DFT results

Formula  Space group  Method  Remark  Result
K2LiCuF6  Fm-3m, No. 225  DFT-r2SCAN  -  electron density of states mass 7.8 m_e; effective density of conduction states at 300 K 5.5e+20 per cm³; distance to the next conduction band of its spin 0.04 eV; hole mass 3.7 m_e; hole density of states mass 5.3 m_e; effective density of valence states at 300 K 3.1e+20 per cm³
BiTe2  C2/m, No. 12  HSE06 with spin-orbit coupling  -  band gap by HSE06 with spin-orbit coupling 0.00 eV; inversion energy by HSE06 (negative if inverted) -0.12 eV
beta-copper(I) aluminate  -  DFT-HSE06  -  calculated band gap 1.91 eV
Ta3Ru5B2  P4/mbm, No. 127  DFT-r2SCAN  -  field gradient Vzz (B) -0.19 ×10²¹ V/m²; field gradient's asymmetry (B) 0.29; quadrupole coupling size (B) 0.189 MHz; highest NQR line (B) 0.096 MHz
C8H8Cl2CoN4  I4_122, No. 98  r2SCAN+rVV10  -  net moment 0.00 μB/atom
YbBiCl6  C2, No. 5  r2SCAN+rVV10  -  electrons per atom (filled shells, Yb 5d) 1.9; electrons per atom (filled shells, Yb 4f) 13.1; band centre from the valence band top (filled shells, Yb 4f) -1.85 eV; electrons per atom (filled shells, Bi 6s) 2.0; band centre from the valence band top (filled shells, Bi 6s) -8.46 eV; electrons per atom (filled shells, Bi 6p) 1.8
Zr5TcZn4  P4/mmm, No. 123  DFT-r2SCAN  -  energy of formation -0.37 eV/atom
NaZnGa2  Cmcm, No. 63  MACE-MPA-0 (machine-learned potential)  -  energy of formation -0.12 eV/atom
Sn3Se3S  P21/m  r2SCAN+rVV10  -  band centre from the Fermi level (filled shells, S 3p) -3.74 eV
Au(111)/SrSnO3(001)  -  r2SCAN+rVV10  this method failed a lab check: a work of adhesion's change between two substrates  work of separation 0.860 J/m²; work of adhesion (at most twice the metal's surface energy) 0.857 J/m²; contact angle 107 degrees
Sc5Mg2Rh2Ag  P4/mbm, No. 127  DFT-r2SCAN  -  interband ε2 (0.5 eV) 78; interband ε2 (0.75 eV) 47; interband ε2 (1 eV) 34; interband ε2 (1.25 eV) 30; interband ε2 (1.5 eV) 21; interband ε2 (2 eV) 14
Sc2Zr  Cmcm, No. 63  DFT-r2SCAN  -  site moments (Sc) 0.06 μB; site moments (Zr) 0.25 μB